Simulation summary

BaSrCr4O8 (P-31m) by rigid-ion Morse (force field) (remark: doubtful: it relaxed to a cell whose proportions differ from the given one's by over 8%) -> conventional cell volume (14 atoms) 207.0 Å³
ordered Ga1.5Al0.5NAs (Cmm2) by DFT (LDA) -> unit cell volume 253.1 Å³, number of atoms in the cell 16
TiV3Mo4Pd4 (I4mm) by DFT-PBEsol -> cell volume V 348.5 Å³, number of formula units Z 2, volume per atom 14.52 Å³
Na2BaSrB2O6 (Cm) by DFT-PBEsol -> conventional cell volume 307.4 Å³, number of atoms in the cell 24, volume per atom 12.81 Å³